{"compound": "Cs2NaVCl6", "space_group": "Fm-3m", "method": "PET-OMat-S (machine-learned potential)", "unit cell volume (40 atoms) [Å³]": 1154}
{"compound": "orthorhombic TaPtGe (tantalum platinum germanide)", "space_group": "Pnma", "method": "DFT-PBEsol", "unit cell volume [Å³]": 188.4, "number of formula units Z": 4}
{"compound": "monoclinic TaS₂ (tantalum disulfide)", "space_group": "Cm", "method": "rVV10", "unit cell volume [Å³]": 120.1, "number of formula units Z": 2}
{"compound": "trigonal intermetallic Ag₃CuSn₄", "space_group": "P-3m1", "method": "PET-OMat-S (machine-learned potential)", "unit cell volume (8 atoms) [Å³]": 184.1, "volume per atom [Å³]": 23.01}